{"formula": "Ta2MoAlN2", "sg": "No. 129", "xc": "PBEsol", "average volume per atom [Å3/atom]": 12.1}
{"formula": "Mg2SnN", "sg": "No. 194", "xc": "r2SCAN", "remark": "metallic, and in good metals electrons carry most of the heat", "B/G ratio": 2.64, "longitudinal speed of sound [km s⁻¹]": 4.97, "transverse sound velocity [km s⁻¹]": 2.49, "average acoustic velocity [km s⁻¹]": 2.80, "Debye temp. [K]": 324, "κ_min [W/m-K]": 0.84}
{"formula": "L21 Fe2MnSi", "xc": "r2SCAN", "average on-site force constant of Fe [N/m]": 213, "average on-site force constant of Mn [N/m]": 231, "average on-site force constant of Si [N/m]": 182}
{"formula": "Zn2NiSi", "sg": "No. 194", "xc": "PBEsol", "lowest optical-branch frequency at the BZ center (negative for an imaginary mode) [cm^-1]": 87.73, "phonon resistivity ρph perpendicular to c at T = 300 K [uOhm cm]": 8.454, "c-axis electron-phonon resistivity at 300 K [uOhm cm]": 28.03, "λ": 0.370, "mean free path of electrons at 300 K [nm]": 13.08}
{"formula": "Ti6PtBi", "sg": "No. 200", "xc": "r2SCAN", "closest Ti–Ti contact distance [Å]": 2.44, "NN Ti–Pt separation [Å]": 2.85, "NN Ti–Bi separation [Å]": 2.91}
{"formula": "ordered HfGa0.5Al0.5", "sg": "No. 38", "xc": "r2SCAN", "intensity reflection coefficient at 450 nm [%]": 44, "intensity reflection coefficient at 550 nm [%]": 46, "intensity reflection coefficient at 633 nm [%]": 49, "intensity reflection coefficient at 650 nm [%]": 49}
{"formula": "cubic Y2O3", "case": "H-vacancy pair (H(i)–V(O))", "xc": "HSE06", "association energy for (V(O)–H(i))³⁺ from V(O)²⁺ + H(i)⁺ (positive = bound) [eV]": -0.49, "association energy for (V(O)–H(i))⁻ from V(O)⁰ + H(i)⁻ (positive = bound) [eV]": 0.07, "association energy for (V(O)–H(i))²⁻ from V(O)⁻ + H(i)⁻ (positive = bound) [eV]": -0.12}
{"formula": "C7H9CuIN", "sg": "No. 15", "xc": "r²SCAN+rVV10", "E_above_hull [meV atom⁻¹]": 143, "E_coh [eV/atom]": 4.59, "theoretical density [g/cm^3]": 2.41, "heat of formation with spin-orbit effects included [eV/atom]": -0.098}
{"formula": "C9H4FeN2O4", "sg": "No. 14", "xc": "r²SCAN+rVV10", "B/G ratio": 2.66, "longitudinal speed of sound [km s⁻¹]": 4.87, "transverse sound velocity [km s⁻¹]": 2.44, "average acoustic velocity [km s⁻¹]": 2.73, "Debye temp. [K]": 382, "κ_min [W/m-K]": 1.2}
{"formula": "Ca2AsI(0001) (R-3m) covered by TiSi2(021) (Cmcm)", "xc": "r²SCAN+rVV10", "shortest film–substrate distance [Å]": 2.69, "interfacial dipole energy [eV]": 0.605}
{"formula": "Sc2S3", "sg": "No. 148", "xc": "r2SCAN", "splitting of the top two valence bands [eV]": 0.00}
{"formula": "TeSe3O9", "sg": "Cc", "xc": "r2SCAN", "stiffness matrix element C44 [GPa]": 27.6, "stiffness matrix element C55 [GPa]": 25.9, "stiffness matrix element C66 [GPa]": 22.4, "stiffness matrix element C15 [GPa]": 3.1, "stiffness matrix element C25 [GPa]": 11.0, "stiffness matrix element C35 [GPa]": -6.7}
{"formula": "ordered AlSb0.75As0.25", "sg": "No. 215", "xc": "HSE06", "calculated E_gap [eV]": 1.42}
{"formula": "AlTaS4", "sg": "No. 10", "xc": "r²SCAN with spin–orbit coupling", "remark": "The undoped crystal's own electrons and holes change the coefficient by 10 μV/K or more up to 10¹⁸ per cm³ at 300 K, up to 10²⁰ at 600 K and up to 10²⁰ at 900 K, and the second set's often at heavier doping and lower temperature too. Those values, of which some even have their sign reversed, hang on the gap, and on giving electrons and holes the same relaxation time. r2SCAN usually makes a gap too narrow. HSE06 gives these bands a gap of 0.55 eV", "intrinsic S(300 K) along the σ_max axis [μV/K]": -456, "intrinsic S(600 K) along the σ_max axis [μV/K]": -298, "intrinsic S(900 K) along the σ_max axis [μV/K]": -221, "Seebeck coefficient S of the undoped material at 300 K along the axis of second-highest conductivity [μV/K]": 297, "Seebeck coefficient S of the undoped material at 600 K along the axis of second-highest conductivity [μV/K]": 201, "Seebeck coefficient S of the undoped material at 900 K along the axis of second-highest conductivity [μV/K]": 164}
{"formula": "KCu3P3O8F6", "sg": "No. 15", "xc": "r2SCAN", "shear modulus G [GPa]": 15.3, "modulus of elasticity in tension [GPa]": 39.9, "ν": 0.30, "theoretical density [g/cm^3]": 3.41, "bulk modulus B [GPa]": 30.6, "universal anisotropy": 0.71}
{"formula": "Ag4InSn3Sb4", "sg": "No. 6", "xc": "PET-OMat-S (machine-learned potential)", "average volume per atom [Å3/atom]": 24.7}
{"formula": "CrSn3P4", "sg": "P3", "xc": "r²SCAN+rVV10", "theoretical density [g/cm^3]": 4.95, "ΔE vs. competing phases [meV atom⁻¹]": 186, "E_coh [eV/atom]": 3.56, "D(EF) [per eV per atom]": 0.11}
{"formula": "GaAl4Se4S4", "sg": "No. 216", "xc": "r²SCAN+rVV10", "average volume per atom [Å3/atom]": 20.6}
{"formula": "Ni7Si3", "sg": "C2/m", "case": "(001) surface, no spin", "xc": "r2SCAN", "surface energy γ [J m⁻²]": 2.08}
{"formula": "Zr3Pd4Bi2Sb2", "sg": "No. 121", "xc": "r2SCAN", "electron polaron coupling constant α": 0.132, "stabilisation energy of the electron polaron [meV]": 3.2, "electron-polaron mass m_pol [m_e]": 0.55, "hole Fröhlich coupling constant": 0.179, "polaron binding energy Ep (holes) [meV]": 4.3, "effective mass of the hole polaron [m_e]": 0.89}
{"formula": "CdBeSe2", "sg": "No. 122", "xc": "r2SCAN", "r²SCAN bandgap excluding SOC [eV]": 2.33}
{"formula": "VGe", "sg": "P213", "xc": "r2SCAN", "imaginary part of the interband dielectric function at 0.5 eV": 50, "imaginary part of the interband dielectric function at 0.75 eV": 36, "imaginary part of the interband dielectric function at 1 eV": 32, "imaginary part of the interband dielectric function at 1.25 eV": 28, "imaginary part of the interband dielectric function at 1.5 eV": 26, "imaginary part of the interband dielectric function at 2 eV": 18}
{"formula": "BaSn2Bi", "sg": "No. 8", "xc": "PBEsol", "bulk elastic modulus [GPa]": 37}
{"formula": "Hf2ZrCu4Ge4", "sg": "Immm", "xc": "r2SCAN", "electric field gradient Vzz at Hf [×10²¹ V/m²]": 5.96, "ηQ(Hf)": 0.64, "magnitude of the Hf quadrupole coupling constant [MHz]": 486, "highest ν_NQR(Hf) [MHz]": 99.6, "electric field gradient Vzz at Zr [×10²¹ V/m²]": -2.00, "ηQ(Zr)": 0.42}
{"formula": "AgAu7Zn2", "sg": "No. 139", "xc": "r2SCAN", "ωp [eV]": 7.28, "root-mean-square Fermi velocity [×10⁵ m/s]": 12.1, "figure of merit ρ0λ [×10⁻¹⁶ Ω m²]": 12.0, "lowest Drude plasma frequency [eV]": 6.92, "largest principal value of ωp [eV]": 7.45, "resistivity scaling figure of merit ρλ for the best axis [×10⁻¹⁶ Ω m²]": 11.9}
{"formula": "AlC6As", "sg": "No. 186", "xc": "r²SCAN, of the electrons alone, at long wavelengths", "refractive index anisotropy (Δn)": 0.354, "real part of the refractive index": 1.968}
{"formula": "Zr2PS", "sg": "No. 160", "xc": "r2SCAN", "calculated E_gap [eV]": 0.00}
{"formula": "LiAsF6", "sg": "No. 148", "case": "element: F, hole: whole", "xc": "r²SCAN, with a whole hole", "energy of the first inflection in the fluorine K-edge XANES in the full core-hole (FCH) approximation [eV]": 686.4, "photon energy of the first F K-edge NEXAFS peak (FCH) [eV]": 686.8, "σ_abs at the first F K-edge XAS peak (FCH) [Mb]": 0.789, "energy of the strongest F K-edge peak (full core hole) [eV]": 692.8}
{"formula": "Sr2La2Cu3FeO10", "sg": "No. 55", "xc": "r²SCAN+U", "NN Cu–O separation [Å]": 1.84, "NN Fe–O separation [Å]": 1.95, "NN La–O separation [Å]": 2.51, "NN Sr–O separation [Å]": 2.59}
{"formula": "BiSiTe3", "sg": "No. 148", "case": "substitutional I impurity at the Te site", "xc": "HSE06", "remark": "further charges may be stable", "transition level ε(+/−) measured from the VBM [eV]": 1.17, "transition level ε(+/−) measured down from the CBM [eV]": 0.07}
{"formula": "Sr2PdO3(001) (Immm) covered by HfTe5(010) (Cmcm)", "xc": "r²SCAN+rVV10", "remark": "this method failed a lab check: work of separation", "interfacial work of separation [J m⁻²]": 0.33}
{"formula": "NiV3O8", "sg": "C2", "xc": "r²SCAN+U", "E_above_hull [meV atom⁻¹]": 117, "theoretical density [g/cm^3]": 2.44}